Computed values

* hexagonal CaLiCO3F [#187]: r²SCAN unit cell volume 91.08 Å³, number of formula units Z 1